Calculated properties

Within DFT (PBEsol), SrPdFeSb2 in F222, orthorhombic is found to have a cell volume V of 450.1 Å³ and a number of atoms in the cell of 20.
Within optPBE-vdW, SrLaAg2Pb2 in P-3m1, trigonal is found to have a unit cell volume of 175.4 Å³ and a number of atoms in the cell of 6.
Within vdW-DF, Li3Zn2Bi2 in C2/m, monoclinic is found to have a conventional cell volume (Z = 2) of 309.2 Å³.
Within rVV10, BaAs2O4 in R-3m is found to have a unit-cell volume (hexagonal axes) of 365.2 Å³, a number of formula units Z of 3 and a volume per atom of 17.39 Å³.
Na3LiTh2Te6 in C2/m was studied in r2SCAN+rVV10, where its conventional cell volume equals 771.6 Å³ and its number of formula units Z equals 2.
CoSe in P63/mmc was studied in PET-OMat-S (machine-learned potential), where its cell volume (Z = 2) equals 58.98 Å³.
NiSbSe in Pmn2_1, orthorhombic was studied in DFT (r2SCAN), where its volume of the unit cell equals 117.3 Å³, its number of atoms in the cell equals 6 and its volume per atom equals 19.55 Å³.
Within r2SCAN+rVV10, Dy4Se3 in R-3m is found to have a unit-cell volume (hexagonal axes, Z = 3) of 529.0 Å³ and a volume per atom of 25.19 Å³.
Within DFT (r2SCAN), Y2Mg2O5 in P-3m1, trigonal is found to have a volume of the unit cell of 902.9 Å³, a number of atoms in the cell of 72 and a volume per atom of 12.54 Å³.
Within optPBE-vdW, ScPdCu in I4mm is found to have a cell volume V (6 atoms) of 98.26 Å³ and a volume per atom of 16.38 Å³.
ZrAgIn in Cmcm, orthorhombic was studied in hybrid DFT (HSE06), where its unit cell volume (12 atoms) equals 246.2 Å³ and its volume per atom equals 20.51 Å³.
tetragonal potassium chromium trifluoride was studied in MACE-MPA-0 (machine-learned potential) (remark: doubtful: it relaxed to a cell whose proportions differ from the given one's by over 8%), where its conventional cell volume equals 302.8 Å³ and its number of formula units Z equals 4.
1T-Sc2CCl2 in P-3m1, trigonal was studied in r2SCAN+rVV10, where its conventional cell volume (5 atoms) equals 90.15 Å³ and its volume per atom equals 18.03 Å³.
Within DFT (PBEsol), LaTeCl in P4/nmm, tetragonal is found to have a conventional cell volume of 164.4 Å³ and a number of formula units Z of 2.
Within r2SCAN+U, Cs15Na5CoMo9O40 in P1, triclinic is found to have a unit cell volume of 1425 Å³, a number of formula units Z of 1 and a volume per atom of 20.36 Å³.
Zr3Ti3Ga2 in P-6m2 was studied in MACE-MPA-0 (machine-learned potential), where its cell volume V (8 atoms) equals 147.7 Å³.
Sr2Mg2Pt2Si3Ge in C2, monoclinic was studied in PET-MAD-S 1.6 (machine-learned potential), where its cell volume V equals 393.5 Å³ and its number of formula units Z equals 2.
Y3AsS2 in Immm, orthorhombic was studied in DFT (r2SCAN), where its cell volume V (12 atoms) equals 268.0 Å³.
Hf3Si2 in P4/mbm, tetragonal was studied in SevenNet-l3i5 (machine-learned potential), where its cell volume (10 atoms) equals 181.4 Å³.
enargite-type copper thiophosphate was studied in DFT (PBEsol), where its conventional cell volume equals 267.6 Å³ and its number of atoms in the cell equals 16.
Within DFT (PBEsol), NaBaFeH7 in Pmn2_1, orthorhombic is found to have a conventional cell volume of 221.4 Å³ and a number of atoms in the cell of 20.
Within DFT (r2SCAN), Ca2ZnHgAs2 in Cm, monoclinic is found to have a unit cell volume of 290.7 Å³ and a number of formula units Z of 2.
Within DFT (PBEsol), hexagonal cadmium telluride is found to have a unit cell volume (4 atoms) of 136.9 Å³ and a volume per atom of 34.23 Å³.
kagome Fe3Sn2 in R-3m, rhombohedral was studied in DFT (LDA), where its cell volume (hexagonal axes) equals 445.5 Å³ and its number of formula units Z equals 6.